Computed values

compound  space group  case  method  remark  result  observed
Bi2Ga2Al2O9  Pbam, orthorhombic  temp. 300 K  r²SCAN  -  median mean free path Λ of thermal energy carriers 77 nm; median group velocity of heat-carrying phonons 2.6 km s⁻¹; τ_median of heat-conducting phonons 26 ps  -
La6Ag3Zn  P21/m, monoclinic  -  r²SCAN  -  5d orbital population per La atom (occupied states) 2.4; mean energy of the filled lanthanum 5d states measured from the Fermi level -1.30 eV; 4f orbital population per La atom (occupied states) 0.1; mean energy of the filled lanthanum 4f states measured from the Fermi level -1.15 eV; 4d orbital population per Ag atom (occupied states) 9.7; mean energy of the filled silver 4d states measured from the Fermi level -5.19 eV  -
WTi3  Cmmm  -  r²SCAN  -  volume per atom 16.7 Å^3/atom  -
MgIrPdZn  F-43m, cubic  -  r²SCAN  -  bulk modulus K 162 GPa  -
EuTaO4  C2/c  at 300 K  r²SCAN  -  lattice thermal conductivity along the a axis within a single 100 nm grain 4.7 W/m·K; intragrain lattice thermal conductivity along b for a grain size of 100 nm 3.1 W/m·K; c-axis lattice thermal conductivity of a single 100 nm grain 4.7 W/m·K  -
Sr2ZnSbAs  P21/m  -  r2SCAN+rVV10  -  dNN(Zn–As) 2.34 Å; dNN(Zn–Sb) 2.67 Å; dNN(Sr–As) 2.99 Å  -
Sr5Nb4O15  P-3m1, trigonal  -  r2SCAN+rVV10  -  modulus of elasticity in shear 62 GPa; Young modulus 162 GPa  -
Ba4Bi2Te  I-42d, tetragonal  -  HSE06 with spin-orbit coupling  -  Eg (HSE06+SOC) 0.99 eV; E_inv (HSE06, negative for inverted bands) 0.99 eV  -
rubidium difluorophosphate  Pnma, orthorhombic  p-type carriers  HSE06 + spin-orbit coupling  The holes are so heavy that they may hop rather than move in bands, which the calculation assumes  600 K Seebeck coefficient when doped to 1e+18 carriers per cubic centimeter 810 μV K⁻¹; 600 K Seebeck coefficient when doped to 1e+19 carriers per cubic centimeter 611 μV K⁻¹; 600 K Seebeck coefficient when doped to 1e+20 carriers per cubic centimeter 413 μV K⁻¹; 600 K Seebeck coefficient when doped to 1e+21 carriers per cubic centimeter 211 μV K⁻¹  -
Zr2CuAl8  P4/mmm, tetragonal  -  r²SCAN  -  bulk modulus K 107 GPa  -
CaSe3  Cmcm  -  HSE  -  CBM effective mass 0.22 m_0  -
La6FeSn2  Fm-3m, cubic  -  r²SCAN  -  modulus of elasticity in shear 21.8 GPa; Young modulus 55.4 GPa; Poisson ratio 0.27; density ρ 6.73 g/cm^3; inverse volume compressibility 40.4 GPa; Ranganathan–Ostoja-Starzewski anisotropy index 1.7  -
TlNdTe2  R-3m, rhombohedral  temperature: 300  r2SCAN+rVV10  -  r2SCAN BTE lattice thermal conductivity along c at 300 K 1.15 W/m·K  -
L12 Fe3Pt  -  -  r²SCAN  -  reflectance dip wavelength 430 nm; minimum reflectance of the dip 51 %  -
HfNb3Ga2N2  P3m1, trigonal  -  LDA  -  density of states within about 0.2 eV of the Fermi energy 0.534 states/eV per atom  -
ordered Mg0.2Cd0.8S  R3m, rhombohedral  point defect Tm_Cd, 3a site (0, 0, 0.8), most favorable growth conditions for the defect  r2SCAN+rVV10 with HSE06 band edges  -  formation energy in the +1 charge state with the Fermi level at the valence band maximum -0.79 eV; formation energy in the 0 charge state with the Fermi level at the valence band maximum 1.56 eV  -
TiSi2O6  C2/c, monoclinic  point defect V_O, 8f (0.14, 0.49, 0.96), growth conditions giving the lowest defect formation energy  r2SCAN with HSE06 band edges  -  midgap formation energy -0.55 eV  -
hexagonal dipalladium silicide  -  -  r²SCAN  metallic, and in good metals electrons carry most of the heat  electronic contribution to the thermal conductivity at 300 K (Wiedemann–Franz law) 33 W/m·K; bulk-to-shear modulus ratio 3.64; longitudinal wave speed cL 5.27 km s⁻¹; transverse wave speed cT 2.36 km s⁻¹; average sound speed v_avg 2.67 km s⁻¹; Debye temp. 328 K; κL,min 0.95 W/m·K  Debye temperature = 337 K (calorimetric, low-temperature specific heat)
PbZr3O7(100) surface  P21/m, monoclinic  O-terminated, with ZrO beneath, from the bulk band edges  r²SCAN  -  surface electron affinity χ 2.39 eV  -
Rh5Zn2GaB2  P4/mbm  -  r²SCAN  -  magnitude of CQ(Ga) 11.2 MHz; maximum gallium nuclear quadrupole resonance (NQR) frequency 5.58 MHz; principal EFG component Vzz at the B site 0.45 ×10²¹ V/m²; ηQ(B) 0.49; magnitude of CQ(B) 0.438 MHz; maximum boron nuclear quadrupole resonance (NQR) frequency 0.227 MHz  -
Na2TlPuCl8  P2/m  -  r2SCAN+U  -  convex hull distance ΔE_hull 30 meV per atom; density ρ 3.86 g/cm^3  -
Lu2GeBr2  R-3m  -  r2SCAN+rVV10  -  centre of gravity of the occupied Ge 4p states with respect to the top of the valence band -1.60 eV; 4p orbital population per Br atom (occupied states) 5.3; centre of gravity of the occupied Br 4p states with respect to the top of the valence band -4.69 eV  -
Sc4Ni2GaGe4  C2/m, monoclinic  -  r²SCAN  -  optical reflectivity R at 450 nm 48 %; optical reflectivity R at 550 nm 50 %; optical reflectivity R at 633 nm 52 %; optical reflectivity R at 650 nm 51 %  -
TaMo3  Fm-3m  (110) surface, 13.4 Å film  HSE  doubtful: it includes the strain energy of another functional's geometry  surface energy γ 3.19 J m-2  -
BaAl2Ti2O8  P-3  -  r²SCAN  -  phonon cutoff frequency 1100 cm⁻¹; highest LO phonon frequency at Γ 1100 cm⁻¹; ⟨ωph⟩ 411 cm⁻¹; first-moment Debye temperature 789 K; widest gap in the phonon density of states 66 cm⁻¹; zero-point energy (ZPE) 76.5 meV per atom  -
barium orthoborate  Pnnm, orthorhombic  -  r²SCAN  -  m*_DOS (electrons) 0.64 m_0; electron effective density of states (Nc) at 300 K 1.3e+19 cm^-3; spacing of the two lowest CBs 0.06 eV; mh 2.7 m_0; m*_DOS,h 2.8 m_0; NV (300 K) 1.2e+20 cm^-3  -
calcium ferrate(IV)  P21/c, monoclinic  -  r2SCAN+U  -  3d orbital population per Fe atom (occupied states) 5.6; mean energy of the filled iron 3d states measured from the Fermi level -6.16 eV; 2p orbital population per O atom (occupied states) 5.1; mean energy of the filled oxygen 2p states measured from the Fermi level -2.84 eV  -
AgZn2AlO4  I-42m, tetragonal  -  r2SCAN shifted to the HSE06 gap  -  refractive index for 589 nm light polarised normal to the c axis 2.02; n (E ∥ c, λ = 589 nm) 2.00  -
SrMg3In2  C2/m  -  r²SCAN  -  closest In–In contact distance 2.77 Å; dNN(Mg–In) 2.86 Å; dNN(Sr–In) 3.52 Å  -
Mg2NiP  Amm2, orthorhombic  -  r²SCAN  -  dNN(Ni–P) 2.16 Å; dNN(Mg–P) 2.70 Å  -
rhenium(III) bromide  R-3m, rhombohedral  temp. 300 K  r2SCAN+rVV10  -  κL 0.61 W/m·K; phonon thermal conductivity of the isotopically pure crystal 0.61 W/m·K; lattice thermal conductivity at a grain size of 100 nm 0.47 W/m·K; phonon thermal diffusivity Dph 0.46 mm²/s; volumetric heat capacity at constant volume 1.32 MJ/(m³ K); heat-capacity-weighted anharmonic linewidth (% of frequency) 1.4  -
Ca3LaCo8P8  P4/mmm, tetragonal  -  r²SCAN  -  net magnetization 0.29 Bohr magnetons per atom  -